- Al18AsN17 (space group Fmm2): r2SCANh conventional cell volume 3128 Å³, number of atoms in the cell 288, volume per atom 10.86 Å³
- Sr2PtAuAl12 (space group I4/mmm): HSEsol+SOC cell volume V 632.6 Å³, number of atoms in the cell 32, volume per atom 19.77 Å³
- ordered AgIn0.5Ga0.5Te2 (space group I-4): PET-MAD-S 1.6+D3(BJ) (machine-learned potential) unit cell volume (16 atoms) 508.3 Å³
- Zr5Hg (space group P4/mmm): rev-vdW-DF2 conventional cell volume 135.5 Å³, number of formula units Z 1, volume per atom 22.58 Å³